DFT results

Task: estimate the rev-vdW-DF2 result for orthorhombic TiSe5 (Cmcm, No. 63).
Answer: calculated electronic band gap of an unsupported layer 0.00 eV